Computed values

r2SCAN+rVV10 gives the calcium manganese mercury oxide Ca$_{4}$MnHgO$_{6}$ in No. 12 a volume of the conventional unit cell (24 atoms) of 316.5 Å³. PBE0 gives LiHfON in No. 109 a volume of the conventional unit cell of 175.8 Å³ and a number of formula units Z of 4. DFT (r2SCAN) gives Y$_{2}$O$_{2}$(O$_{2}$) in No. 12 a volume of the conventional unit cell (12 atoms) of 154.7 Å³. DFT (r2SCAN) gives LiThSbO in No. 129 a volume of the conventional unit cell (Z = 2) of 161.2 Å³. r2SCAN+U predicts that the sodium strontium copper oxide NaSr$_{15}$Cu$_{8}$O$_{24}$ in No. 5 has a volume of the conventional unit cell (Z = 2) of 1381 Å³. hybrid DFT (HSE06) predicts that the Hf-Zr-Ti-Ag compound Hf$_{3}$Zr$_{2}$TiAg$_{6}$ in No. 35 has a volume of the conventional unit cell of 463.9 Å³ and a number of formula units Z of 2. DFT (r2SCAN) predicts that KSr2Cu2Br2 in P-6m2 has a volume of the conventional unit cell (Z = 1) of 204.8 Å³ and a volume per atom of 29.25 Å³. r2SCAN+rVV10 predicts that KNO3 phase IV in Pnma has a volume of the conventional unit cell (20 atoms) of 296.8 Å³. r2SCAN+rVV10 gives the cesium indium telluride CsIn$_{3}$Te$_{4}$ in No. 124 a volume of the conventional unit cell (16 atoms) of 563.0 Å³. r2SCAN+rVV10 gives rubidium cadmium fluoride (RbCdF$_{3}$) in No. 221 a volume of the conventional unit cell (Z = 1) of 84.70 Å³. DFT (PBEsol) gives Nb8BC3 in C2/m a volume of the conventional unit cell of 333.0 Å³ and a number of formula units Z of 2. EAM (force field) gives the Ti-Ni-Pd compound Ti$_{4}$NiPd in No. 123 (remark: doubtful: it relaxed to a cell whose proportions differ from the given one's by over 8%) a volume of the conventional unit cell (Z = 1) of 97.42 Å³. r2SCAN+rVV10 predicts that C$_{5}$H$_{10}$CuO$_{6}$ in No. 4 has a volume of the conventional unit cell (Z = 2) of 360.4 Å³. DFT (r2SCAN) gives Ca$_{6}$Y$_{4}$CoNi$_{15}$GaSi$_{3}$ in No. 2 a volume of the conventional unit cell (60 atoms) of 931.8 Å³. DFT (r2SCAN) gives the titanium iron iridium boride Ti$_{3}$FeIr$_{4}$B$_{2}$ in No. 127 a volume of the conventional unit cell of 250.6 Å³ and a number of formula units Z of 2. DFT (r2SCAN) predicts that barium zinc oxysulfide (BaZnOS) in No. 63 has a volume of the conventional unit cell of 315.8 Å³, a number of formula units Z of 4 and a volume per atom of 19.74 Å³. DFT (r2SCAN) gives the scandium aluminum oxide Sc$_{3}$Al$_{5}$O$_{12}$ in No. 230 a volume of the conventional unit cell of 1589 Å³ and a number of atoms in the cell of 160. DFT (PBEsol) predicts that the tungsten niobium vanadium oxide WNb$_{2}$VO$_{8}$ in No. 6 has a volume of the conventional unit cell (Z = 1) of 132.5 Å³. DFT (PBEsol) gives luzonite-type In$_{0.25}$Ga$_{0.75}$P a volume of the conventional unit cell of 170.7 Å³, a number of atoms in the cell of 8 and a volume per atom of 21.34 Å³. PET-MAD-S 1.6+D3(BJ) (machine-learned potential) predicts that the indium gallium iodide InGaI$_{6}$ in No. 5 has a volume of the conventional unit cell of 589.4 Å³, a number of formula units Z of 2 and a volume per atom of 36.83 Å³. MACE-MPA-0 (machine-learned potential) gives the strontium niobium tin oxide Sr$_{2}$NbSnO$_{6}$ in No. 87 a volume of the conventional unit cell (20 atoms) of 275.0 Å³. DFT (r2SCAN) predicts that Cd$_{2}$GeTe$_{4}$ in No. 82 has a volume of the conventional unit cell of 472.8 Å³, a number of atoms in the cell of 14 and a volume per atom of 33.77 Å³. r2SCAN+rVV10 predicts that ordered LaBr$_{0.5}$Cl$_{2.5}$ in No. 6 has a volume of the conventional unit cell of 216.5 Å³ and a number of atoms in the cell of 8. DFT (r2SCAN) predicts that the Rh-Pt-Ga compound RhPtGa in No. 62 has a volume of the conventional unit cell (12 atoms) of 171.5 Å³.